With r2SCAN with HSE06 band edges, we obtain for V$_{Cu}$ in CuBS$_2$ (I-42d) a transition level ε(0/-1) measured from the VBM of 0.13 eV and a transition level ε(0/-1) measured down from the CBM of 2.64 eV.